GaAl7N8 (Cm), (021) surface, ending in GaAl3N4 over Al4N4, from the bulk band edges by r2SCAN => CBM depth below vacuum 1.69 eV